DFT results

Formula, System, Functional, no. of unpaired e⁻ (charge +2), no. of unpaired e⁻ (charge +1), no. of unpaired e⁻ (charge 0), no. of unpaired e⁻ (charge -1)
cubic Lu2O3, oxygen monovacancy, r2SCAN with HSE06 band edges, 0.00, 1, 0.00, 1